Computed values

At the DFT-r2SCAN level, orthorhombic Ni2Tm6Ge [Immm, #71] (remark: 4f moments left out; the magnetic order is undecided) shows a maximum local magnetic moment of 0.08 μ_B, a magnetisation μ0M of 0.01 T, a magnitude of the spin polarization at the Fermi level of 5 % and an energy advantage of parallel spin alignment over the best alternative arrangement of 1 meV per magnetic atom.